Task: estimate the PBEsol result for ScTaC2 (#74).
Answer: conventional cell volume (32 atoms) 363.6 Å³